- AsBr2Ca3Cl (P4/mmm), Ge at the As position (Ge_{As}), substituted fraction x = 1/4: PET-OMat-S+D3(BJ) (machine-learned potential) substitution energy 2.36 eV